Computed values

| compound | symmetry | theory | remark | −ΔE for reaction with Mg(s) [eV per Mg atom] |
|---|---|---|---|---|
| KY3ThCoNi2C9 | Pmn21 | r2SCAN | the crystal is unstable | 0.04 |